compound	theory	density [g cm⁻³]	formation energy with respect to competing phases [meV per atom]	cohesive energy [eV/atom]	observed
libethenite-type Zn₂PO₅H	r²SCAN+rVV10	4.10	10	4.56	Zn2PO5H (tarbuttite, P-1): density = 4.14 g/cm³